| formula | symmetry | method | remark | result |
|---|---|---|---|---|
| Au₂Ga contact on InAs(100) | - | r2SCAN with HSE06 band edges | this method failed its lab check | electron barrier -0.26 eV; hole barrier 0.51 eV |
| a-Ni-N (28 at.% N, balance Ni) | - | r²SCAN | a learned potential made the glass | harmonic heat capacity (100 K) 0.243 J/(g K); harmonic heat capacity (150 K) 0.327 J/(g K); harmonic heat capacity (200 K) 0.383 J/(g K); harmonic heat capacity (250 K) 0.422 J/(g K); harmonic heat capacity (300 K) 0.449 J/(g K); harmonic heat capacity (400 K) 0.483 J/(g K) |
| Fe2Rh | P4/mmm | r²SCAN | - | states at the Fermi level 0.31 per eV per atom |
| Sr₂MgAu₄Si₃ | P4̄m2, no. 115 | r²SCAN | - | electrons per atom (filled shells, Au 5d) 9.7; band centre from the Fermi level (filled shells, Au 5d) -5.39 eV; electrons per atom (filled shells, Si 3p) 3.5; band centre from the Fermi level (filled shells, Si 3p) -3.22 eV |